Computed values

1. In₅Np₂Cl₁₂ (C2/m): r2SCAN+U spin splitting between the valence band edges 0.80 eV, energy of the other spin channel's band edge above the conduction band minimum 1.67 eV
2. C₂₂H₂₀CoN₆O₁₀ (P1̄): r2SCAN+rVV10 spin splitting between the valence band edges 0.52 eV, energy of the other spin channel's band edge above the conduction band minimum 0.00 eV
3. C₁₈H₃₀Ni₂O₂₄Zn (C2): r2SCAN+U+rVV10 spin splitting between the valence band edges 0.30 eV, energy of the other spin channel's band edge above the conduction band minimum 0.00 eV
4. C₂H₁₄F₄N₂O₂V (P1̄): r2SCAN+U+rVV10 spin splitting between the valence band edges 2.46 eV, energy of the other spin channel's band edge above the conduction band minimum 0.76 eV
5. KZrVF₇ (Pnna): r2SCAN+U spin splitting between the valence band edges 4.36 eV, energy of the other spin channel's band edge above the conduction band minimum 0.05 eV
6. Ni(IO₃)₂·4H₂O (P2₁/c): r2SCAN+rVV10 spin splitting between the valence band edges 0.14 eV, energy of the other spin channel's band edge above the conduction band minimum 0.21 eV
7. KNpF6 (P-31c): r2SCAN+U spin splitting between the valence band edges 2.13 eV, energy of the other spin channel's band edge above the conduction band minimum 0.53 eV
8. CaCr(PO₄)₂ (C2/m): r2SCAN+U spin splitting between the valence band edges 0.20 eV, energy of the other spin channel's band edge above the conduction band minimum 2.35 eV
9. Fe₅P₆TeO₂₄ (P1): r2SCAN+U spin splitting between the valence band edges 0.34 eV, energy of the other spin channel's band edge above the conduction band minimum 1.58 eV
10. spinel manganese thiochromite (Fd3̄m): DFT-r2SCAN spin splitting between the valence band edges 0.00 eV, energy of the other spin channel's band edge above the conduction band minimum 0.18 eV
11. Cu₂MnZr₈(PO₄)₁₂ (P1̄): r2SCAN+U spin splitting between the valence band edges 0.00 eV, energy of the other spin channel's band edge above the conduction band minimum 0.30 eV
12. K₃U₂VTe₆ (C2/m): r2SCAN+rVV10 spin splitting between the valence band edges 0.96 eV, energy of the other spin channel's band edge above the conduction band minimum 0.86 eV